Computed values

At the r2SCANh level, Rb₂W(O₂)₄ [R3̄c] shows a formation energy from the elements of -1.2 eV per atom.

At the r2SCAN+rVV10 level, C20H14 [P21] shows a formation energy from the elements of 0.1 eV per atom.

At the DFT-PBEsol level, zirconium cobalt nickel silicide (Zr₃CoNi₂Si₃) [P6̄2m] shows a formation energy from the elements of -0.9 eV per atom.

At the DFT-r2SCAN level, intermetallic Nb₁₃Pd₃ [Amm2] shows a formation energy from the elements of -0.1 eV per atom.

At the r2SCAN+U+rVV10 level, C₃H₇CoNO₇ [P2₁2₁2₁] shows a formation energy from the elements of -0.9 eV per atom.

According to DFT-HSE06, Lu₂Cu₂SrPbSe₆ [Amm2] has a formation energy from the elements of -1.4 eV per atom.

At the DFT-HSE06 level, hexagonal HfB₂ (remark: doubtful: it includes the strain energy of another functional's geometry) shows a formation energy from the elements of -1.1 eV per atom. Experimentally, HfB2 (P6/mmm) has a formation enthalpy of -80 kcal/mol, or -1.16 eV/atom (298 K).

At the r2SCAN+rVV10 level, thiospinel CuV₂S₄ shows a formation energy from the elements of -1.0 eV per atom.

At the DFT-PBEsol level, silver zirconium chloride (Ag₂ZrCl₆) [R3̄] shows a formation energy from the elements of -1.2 eV per atom.

At the DFT-r2SCAN level, strontium tin oxide (SrSnO) [P4/nmm] shows a formation energy from the elements of -1.8 eV per atom.

According to DFT-r2SCAN, intermetallic ScHf₃ [Pmm2] has a formation energy from the elements of 0.0 eV per atom.

At the DFT-r2SCAN level, CaAl5P3 [Pm] shows a formation energy from the elements of -0.5 eV per atom.